Computed values

Formula, Space group, Method, Crystallographic density D_x [g/cm3], Average nearest-neighbour interatomic distance [Å], Cell length a [Å], b-axis length [Å], Cell length c [Å], Mean distance between the cobalt site and the 14 closest atoms [Å]
W2Co, Fmmm, DFT-r2SCAN, 16.90, 2.534, 3.476, 4.049, 11.91, 2.765